Simulation summary

crystal & symmetry & functional & result \\
\hline
HfV2B6 & P6/mmm & HSE12 & unit cell volume (Z = 1) 75.43 Å³ \\
PbBiAsO6 & P312 & r2SCAN & unit cell volume (9 atoms) 129.9 Å³ \\
GaRhO$_{3}$ & R$\bar{3}$, rhombohedral & r2SCAN & cell volume (hexagonal axes, Z = 6) 305.7 Å³ \\
ScNbO$_{4}$ & Cmmm, orthorhombic & PBEsol & volume of the conventional unit cell (Z = 2) 140.6 Å³ \\